First-principles data

Calculations on Th₂CN (I4₁/amd, no. 141) with PBEsol, quasi-harmonic to first order, at constant pressure, with the electrons' part, if any yield an isobaric heat capacity Cp at 300 K (PBEsol) of 92.4 J/(mol K).
Calculations on Li₂BiSe₂Br (P-3m1, no. 164) with r²SCAN, quasi-harmonic to first order, at constant pressure, with the electrons' part, if any yield a heat capacity at constant pressure at 300 K (r2SCAN) of 159.6 J/(mol K).
With PBEsol, we obtain for LaI₃ (P6₃/m, no. 176) a wavenumber of the lowest-lying optical phonon at the Brillouin zone centre (negative if imaginary) of 53.70 cm-1, a mean linear expansion coefficient α at 300 K of 21.78 10⁻⁶/K, an average Grüneisen parameter at 300 K of 1.458, a constant-pressure heat capacity at 300 K of 101.08 J/(mol K) and an entropy at 298.15 K of 197.08 J/(mol K). Experiment gives LaI3 (Cmcm) a heat capacity of 99.17 J/(mol K) (298 K) and a standard entropy of 214.22 J/(mol K) (298 K).
Calculations on Heusler MgNi₂In (Fm-3m, no. 225) with PBEsol yield a wavenumber of the lowest-lying optical phonon at the Brillouin zone centre (negative if imaginary) of 139.0 cm-1, a mean linear expansion coefficient α at 300 K of 14.57 10⁻⁶/K, an average Grüneisen parameter at 300 K of 1.919, a constant-pressure heat capacity at 300 K of 97.32 J/(mol K) and an entropy at 298.15 K of 132.12 J/(mol K).
With a learned potential, harmonic, on a structure that the potential relaxed and DFT didn't, we obtain for ZrSnTe (P4/nmm, no. 129) (element: Te) a first phononic band gap edge ratio from a machine-learned interatomic potential (upper/lower, 1 when there is no gap) of 1, a zero-point energy from a machine-learned potential of 26.0 meV atom⁻¹, a vibrational entropy at 298 K by a learned potential of 109.8 J/(mol K), a Te phonon band center (MLIP) of 122 cm-1 and a √⟨u²⟩ per Cartesian direction for Te at T = 298 K (machine-learned force field) of 0.073 Å.
Calculations on ordered RuGe₀.₂₅Si₀.₇₅ (R3, no. 146) with PET-OMAD-S (machine-learned potential) yield a wavenumber of the lowest-lying optical phonon at the Brillouin zone centre (negative if imaginary) of 132.8 cm-1, a mean linear expansion coefficient α at 300 K of 5.362 10⁻⁶/K, an average Grüneisen parameter at 300 K of 1.090, a constant-pressure heat capacity at 300 K of 44.56 J/(mol K) and an entropy at 298.15 K of 50.84 J/(mol K).
Calculations on hcp Hf (P6₃/mmc, no. 194) with PBEsol yield a wavenumber of the lowest-lying optical phonon at the Brillouin zone centre (negative if imaginary) of 78.99 cm-1, a mean linear expansion coefficient α at 300 K of 6.550 10⁻⁶/K, an average Grüneisen parameter at 300 K of 1.172, a constant-pressure heat capacity at 300 K of 25.18 J/(mol K) and an entropy at 298.15 K of 44.83 J/(mol K). In experiments on Hf (P63/mmc), the linear thermal expansion coefficient is 5.9 10⁻⁶/K (hcp, 273 to 1273 K), the Grüneisen parameter is 1, the heat capacity is 25.7 J/(mol K) (hcp, 298 K, commercially pure, 0.2-3% Zr) and the standard entropy is 43.56 J/(mol K) (hcp, 298.15 K).
With PBEsol, we obtain for Sr₂NCl (R-3m, no. 166) an entropy at 298.15 K of 129.92 J/(mol K).